First-principles data

[PBE+D3(BJ)] ordered In0.5Ga0.5S (#187): unit cell volume (8 atoms) = 190.0 Å³
[DFT-r2SCAN] Ta3Mn3C (#123): unit cell volume (7 atoms) = 93.73 Å³, volume per atom = 13.39 Å³
[DFT (LDA)] Al4NSb3 (#121): unit cell volume = 354.1 Å³, number of atoms in the cell = 16
[DFT-r2SCAN] CdMg4ZnTe6 (Cm): unit cell volume (Z = 2) = 794.7 Å³, volume per atom = 33.11 Å³
[DFT-r2SCAN] Ti2Ta4W (#2): unit cell volume = 121.9 Å³, number of formula units Z = 1, volume per atom = 17.41 Å³
[DFT-PBEsol] VRuSi (#216): unit cell volume (Z = 4) = 181.0 Å³
[DFT (LDA)] β-CuCl: unit cell volume (4 atoms) = 72.03 Å³
[MS2] HfTaSi (#46): unit cell volume = 203.1 Å³, number of formula units Z = 4, volume per atom = 16.92 Å³
[DFT-r2SCAN] Cs3Ba(AsO4)2 (#12): unit cell volume (Z = 2) = 578.2 Å³
[MACE-MPA-0 (machine-learned potential)] BaBO3 (#1): unit cell volume (Z = 2) = 165.7 Å³
[PET-MAD-S 1.6 (machine-learned potential)] ordered BaPtZn0.5Cd0.5 (#12): unit cell volume = 653.3 Å³, number of atoms in the cell = 24
[SevenNet-l3i5 (machine-learned potential)] ordered GaP0.5As0.25Sb0.25 (#156): unit cell volume = 188.0 Å³, number of atoms in the cell = 8